| compound | space group | theory | E_coh (DMC) [eV per atom] |
|---|---|---|---|
| NaN3 | R-3m | diffusion Monte Carlo on cohesion (with LDA's fixed nodes) | 3.87 |